DFT results

compound & space group & functional & remark & result \\
\hline
Fm-3m Ag(111) on P21 HfZrO4(102) [ferroelectric hafnia (210)] & - & r2SCAN+rVV10 & this method failed a lab check: work of separation & work of separation 0.869 J/m² \\
intermetallic Ba$_{2}$MgAu & Amm2 & r2SCAN & - & electron-phonon coupling constant λ 0.462; electrons' mean free path at 300 K 3.999 nm \\